First-principles data

Zn₂Ni₃La in P6/mmm, no. 191; r2SCAN; mean Bader charge (La) 1.46 e; mean Bader charge (Ni) -0.44 e; mean Bader charge (Zn) -0.07 e
HfCrCa₂O₆ in P2₁/c, no. 14; r2SCAN+U; elastic constant (C44) 108 GPa; elastic constant (C55) 94.6 GPa; elastic constant (C66) 113 GPa; elastic constant (C15) 5.3 GPa; elastic constant (C25) 5.3 GPa; elastic constant (C35) -6.8 GPa
SrNa₂SiO₄ in I-42m, no. 121; PBEsol+D3; hole mass (harmonic mean over directions) 3.572 m_e
PtPdZr₂ in Amm2, no. 38; r2SCAN; states at Fermi level with spin-orbit coupling 0.42 per eV per atom
MgCa₅Te₆ in C2/m, no. 12, Al substituting for Mg; HSE06; transition level above valence band (+1/0) 1.34 eV; transition level below conduction band (+1/0) 1.04 eV; transition level above valence band (0/-1) 1.56 eV; transition level below conduction band (0/-1) 0.82 eV
Pt₅ScS in P4/mmm, no. 123; PBEsol; calculated band gap 0.00 eV
Al₃ZnPd₄ in R-3m, no. 166; r2SCAN; permittivity at 633 nm (ε1) -8.9; permittivity at 633 nm (ε2) 2.1
AuLuO₂ in R-3m, no. 166; r2SCAN; density 10.74 g/cm³; energy above competing phases 58 meV/atom; cohesive energy 5.78 eV/atom